Simulation summary

r2SCAN gives Na2Pd3In [R-3m] a volume of the conventional unit cell (hexagonal axes, 18 atoms) of 345.2 Å³.